Q: What does OFR2 give for intermetallic TiCoIrAl in Pmmm, #47?
A: The unit-cell volume (4 atoms) is 53.09 Å³ and the volume per atom is 13.27 Å³.

Q: What does r²SCAN give for intermetallic CaYPt2 in Amm2, #38?
A: The unit-cell volume (Z = 2) is 179.1 Å³.

Task: estimate the MACE-MPA-0 (machine-learned potential) result for NbWGeSi3 in Cm.
Answer: unit-cell volume 173.0 Å³, number of formula units Z 2 and volume per atom 14.41 Å³

Task: estimate the r²SCAN result for ordered Al1.5Ga0.5S2Te in Cm, #8 (remark: doubtful: two programs disagree under PBEsol).
Answer: unit-cell volume (20 atoms) 516.8 Å³